Calculations on SrAlGe (space group P-6m2) with SevenNet-l3i5 (machine-learned potential) yield a unit cell volume (3 atoms) of 77.25 Å³.

With r²SCAN, we obtain for orthorhombic Ga₂AlPBi₂ (space group Imm2) a volume of the unit cell of 332.2 Å³ and a number of atoms in the cell of 12.